Computed values

Sb3S2Cl5 (space group I-43m) / r2SCAN / conventional cell volume: 972.4 Å³ / number of atoms in the cell: 40
hexagonal ZrRh$_3$B$_2$ (space group P6/mmm) / PBE / conventional cell volume: 76.44 Å³ / number of atoms in the cell: 6
orthorhombic tantala (space group Pnma) / PET-OMat-S (machine-learned potential) / unit cell volume: 402.3 Å³ / number of atoms in the cell: 28 / volume per atom: 14.37 Å³
orthorhombic titanium digermanide (space group Pnma) / PET-MAD-S 1.6 (machine-learned potential) / volume of the unit cell: 195.8 Å³ / number of formula units Z: 4 / volume per atom: 16.32 Å³